compound & space group & theory & unit cell volume [Å³] & number of formula units Z & volume per atom [Å³] \\
\hline
CdSi & Cmcm & vdW-DF-cx & 174.7 & 4 & 21.84 \\